Computed values

According to r2SCAN+rVV10, BaTiO3 (100) [Amm2] covered by RuO2 (110) [P42/mnm] has a shortest distance across of 1.87 Å and an interface dipole of -0.18 eV.

According to r2SCAN, Pu2H3Cl [P-3m1] has a volume of 15 Å³ per atom.

At the r2SCAN+rVV10 level, Ba2LaInS5 (barium lanthanum indium sulfide) [Cmc21] (600 K) shows a frequency below which heat is carried (50%) of 51 cm-1 and a frequency below which heat is carried (90%) of 117 cm-1.

At the HSE06 level, N on O's site next to interstitial H in HfSiO4 [I41/amd] (remark: N_O–H_i(-2) is lower with its parts further apart) shows a binding energy (positive if they attract) (Fermi level at the conduction band's bottom) of -0.48 eV.

At the r2SCAN level, Ca3PdSi3 (calcium palladium silicide) [Cmcm] shows a formation energy of -0.7 eV per atom.

According to r2SCAN, Nb2Mo2C3 (niobium molybdenum carbide) [C2/m] has a unscreened plasma energy of free electrons of 4.08 eV, a least unscreened plasma energy over polarisations of 3.29 eV, a lowest plasmon of 23.97 eV, a sunlight absorbed by an opaque piece of 41 %, a daylight through a 10 nm film of 18 % and a width of hyperbolic range of 0.00 eV.

According to HSE06, Ba2Zn2GeSn [P-6m2] has a calculated band gap of 0.0 eV.

According to r2SCAN, the (11-21) facet of LaRu3B2 (lanthanum ruthenium boride) [P6/mmm] (terminated by half a layer of Ru over LaRu2B2) has an outer atoms move out from slab middle (Ru) of -0.23 Å.

At the r2SCAN+rVV10 level, V6MoSe11S3 [R3] (remark: the magnetic order is undecided) shows a net magnetic moment of 0.3 μB per atom.

According to r2SCAN+rVV10, NaCuScTe3 (sodium copper scandium telluride) [P21/m] has an electrons per atom (filled shells, Cu 3d) of 9.7, a band centre from the Fermi level (filled shells, Cu 3d) of -2.48 eV, an electrons per atom (filled shells, Sc 3d) of 1.8, a band centre from the Fermi level (filled shells, Sc 3d) of -1.94 eV, an electrons per atom (filled shells, Te 5s) of 1.8 and a band centre from the Fermi level (filled shells, Te 5s) of -10.68 eV.

According to r2SCAN, MgRh2As (magnesium rhodium arsenide) [P4/mmm] has an interband ε2 (3 eV) of 12 and an interband ε2 (5 eV) of 7.1.

At the r2SCAN level, Hf4C3 [R-3m] (remark: metallic, and in good metals electrons carry most of the heat) shows a bulk over shear modulus of 1.93, a longitudinal sound speed of 4.97 km/s, a transverse sound speed of 2.75 km/s, a mean sound speed of 3.07 km/s, a Debye temperature of 377 K and a minimum lattice thermal conductivity of 0.99 W/(m K).